Simulation summary

[r²SCAN] HfNi4P2 [P4_2/mnm, tetragonal]: convex hull distance ΔE_hull = 0.0 meV per atom, cohesive energy = 5.34 eV/atom, density of states at the Fermi energy = 0.77 per eV per atom, band-structure Sommerfeld coefficient γ_band = 12.74 mJ/(mol K²), mass density = 9.46 g/cm³, formation energy with SOC = -0.799 eV/atom
[r²SCAN] La3Ni13B2 [P6/mmm, hexagonal]: convex hull distance ΔE_hull = 5 meV per atom, cohesive energy = 5.03 eV/atom, density of states at the Fermi energy = 0.47 per eV per atom, band-structure Sommerfeld coefficient γ_band = 20.0 mJ/(mol K²), mass density = 8.36 g/cm³
[r²SCAN] alpha-samarium metaborate (SmB3O6): Cv (T = 50 K) = 18 J/(mol K), Cv (T = 100 K) = 54 J/(mol K), Cv (T = 200 K) = 104 J/(mol K), Cv (T = 298 K) = 141 J/(mol K), Cv (T = 600 K) = 202 J/(mol K), Cv (T = 1000 K) = 229 J/(mol K)
[r²SCAN] Mg6Cu2Ag [Immm, orthorhombic]: convex hull distance ΔE_hull = 25 meV per atom, cohesive energy = 2.42 eV/atom, density of states at the Fermi energy = 0.28 per eV per atom, band-structure Sommerfeld coefficient γ_band = 5.94 mJ/(mol K²), mass density = 3.77 g/cm³
[PBEsol+DMFT] Zr5Nb3 [P4/mmm]: γ_el = 38.152 mJ/(mol K²)
[r²SCAN] Rb3Cu8S6 [C2/m]: convex hull distance ΔE_hull = 27 meV per atom, cohesive energy = 3.62 eV/atom, density of states at the Fermi energy = 0.34 per eV per atom, band-structure Sommerfeld coefficient γ_band = 13.6 mJ/(mol K²), mass density = 4.87 g/cm³
[r²SCAN] BiZrTaO6 [P-31c, trigonal]: Cv (T = 50 K) = 40.5 J/(mol K), Cv (T = 100 K) = 81.0 J/(mol K), Cv (T = 200 K) = 143.1 J/(mol K), Cv (T = 298 K) = 176.4 J/(mol K), Cv (T = 600 K) = 209.7 J/(mol K), Cv (T = 1000 K) = 218.7 J/(mol K)
[r2SCAN+U] DyCoO3 [Pnma]: phonon entropy at 50 K = 5.0 J/(mol K), phonon entropy at 100 K = 19.5 J/(mol K), phonon entropy at 200 K = 55.0 J/(mol K), phonon entropy at 298 K = 88.0 J/(mol K), phonon entropy at 600 K = 162.0 J/(mol K), phonon entropy at 1000 K = 222.5 J/(mol K)
[r²SCAN] Ca2Ir3Ge4 [Cmce, orthorhombic]: convex hull distance ΔE_hull = 92 meV per atom, cohesive energy = 5.18 eV/atom, density of states at the Fermi energy = 0.57 per eV per atom, band-structure Sommerfeld coefficient γ_band = 12.15 mJ/(mol K²), mass density = 9.96 g/cm³, formation energy with SOC = -0.606 eV/atom
[GGA-PBEsol] Sr3HgF8 [Pm-3m]: average high-frequency dielectric constant = 2.569, linear CTE α_avg (300 K) = 20.16 ppm/°C, mean Gruneisen parameter ⟨γ⟩ (300 K) = 1.981, heat capacity at constant pressure (300 K) = 283.3 J/(mol K), S(298.15 K) = 351.5 J/(mol K), long-wavelength index of refraction (isotropic average) = 1.603
[a learned potential, harmonic, on a structure that the potential relaxed and DFT didn't] Sr3MgZn3 [Imm2, orthorhombic]: upper-to-lower edge frequency ratio of the lowest phonon band gap (machine-learning potential, 1 if no gap) = 1.1, ZPE (MLIP) = 18.8 meV per atom, vibrational entropy at 298 K by a learned potential = 319.9 J/(mol K)
[a learned potential, harmonic, on a structure that the potential relaxed and DFT didn't] Hf4BN3 [Pm-3m]: upper-to-lower edge frequency ratio of the lowest phonon band gap (machine-learning potential, 1 if no gap) = 1.97, ZPE (MLIP) = 63.5 meV per atom, vibrational entropy at 298 K by a learned potential = 169.6 J/(mol K)
[r²SCAN] HfAlB4 [P6/mmm, hexagonal]: convex hull distance ΔE_hull = 91 meV per atom, cohesive energy = 6.26 eV/atom, density of states at the Fermi energy = 0.21 per eV per atom, band-structure Sommerfeld coefficient γ_band = 3.00 mJ/(mol K²), mass density = 7.48 g/cm³, formation energy with SOC = -0.475 eV/atom
[r²SCAN] ScMnFeSi2 [I-4m2, tetragonal]: convex hull distance ΔE_hull = 3 meV per atom, cohesive energy = 4.82 eV/atom, density of states at the Fermi energy = 0.41 per eV per atom, band-structure Sommerfeld coefficient γ_band = 4.80 mJ/(mol K²), mass density = 4.91 g/cm³
[r²SCAN] La3Si5 [P-62c, hexagonal]: convex hull distance ΔE_hull = 0.0 meV per atom, cohesive energy = 5.14 eV/atom, density of states at the Fermi energy = 0.35 per eV per atom, band-structure Sommerfeld coefficient γ_band = 6.56 mJ/(mol K²), mass density = 4.90 g/cm³
[r²SCAN] CaY3Ru [C2/m, monoclinic]: convex hull distance ΔE_hull = 78 meV per atom, cohesive energy = 4.31 eV/atom, density of states at the Fermi energy = 0.72 per eV per atom, band-structure Sommerfeld coefficient γ_band = 8.45 mJ/(mol K²), mass density = 4.46 g/cm³
[r²SCAN] Sc4PdAgZn2 [R-3m, rhombohedral]: convex hull distance ΔE_hull = 14 meV per atom, cohesive energy = 3.74 eV/atom, density of states at the Fermi energy = 0.64 per eV per atom, band-structure Sommerfeld coefficient γ_band = 12.08 mJ/(mol K²), mass density = 5.82 g/cm³
[PBEsol+DMFT] V6NO [R-3, rhombohedral], at the lattice parameters of Ti6NO: γ_el = 43.280 mJ/(mol K²)
[r²SCAN] Zr3PdPt2Zn2Al [Amm2]: convex hull distance ΔE_hull = 0.0 meV per atom, cohesive energy = 5.24 eV/atom, density of states at the Fermi energy = 0.53 per eV per atom, band-structure Sommerfeld coefficient γ_band = 11.16 mJ/(mol K²), mass density = 9.82 g/cm³, formation energy with SOC = -0.900 eV/atom
[PBEsol+DMFT] LaMoO4 [C2/c, monoclinic]: γ_el = 47.874 mJ/(mol K²)
[r²SCAN] ScNbNi14 [P4/mmm]: convex hull distance ΔE_hull = 47 meV per atom, cohesive energy = 4.85 eV/atom, density of states at the Fermi energy = 1.05 per eV per atom, band-structure Sommerfeld coefficient γ_band = 39.8 mJ/(mol K²), mass density = 8.75 g/cm³
[r²SCAN] Ca2Ir4CuGe3 [P-4m2]: convex hull distance ΔE_hull = 35 meV per atom, cohesive energy = 5.42 eV/atom, density of states at the Fermi energy = 0.34 per eV per atom, band-structure Sommerfeld coefficient γ_band = 8.1 mJ/(mol K²), mass density = 10.66 g/cm³, formation energy with SOC = -0.577 eV/atom
[r²SCAN] Cs4Ag3SrF12 [Im-3m, cubic]: convex hull distance ΔE_hull = 41 meV per atom, cohesive energy = 3.64 eV/atom, density of states at the Fermi energy = 0.12 per eV per atom, band-structure Sommerfeld coefficient γ_band = 5.6 mJ/(mol K²), mass density = 5.28 g/cm³
[PBEsol+DMFT] TiIr3O8 [R-3, rhombohedral]: γ_el = 17.94 mJ/(mol K²)